DFT results

At the DFT (r2SCAN) level, an isolated P solute atom in YNi₂Ge₂ (I4/mmm, #139) (remark: it replaces Ge; with a chemical potential of -0.95 eV for the replaced atom) shows a solution enthalpy referenced to the pure solute element of -1.99 eV.
According to DFT (r2SCAN), an isolated Ni solute atom in MAX-phase Zr₂InN (remark: it replaces In; with a chemical potential of -0.57 eV for the replaced atom) has a solution enthalpy referenced to the pure solute element of 0.82 eV.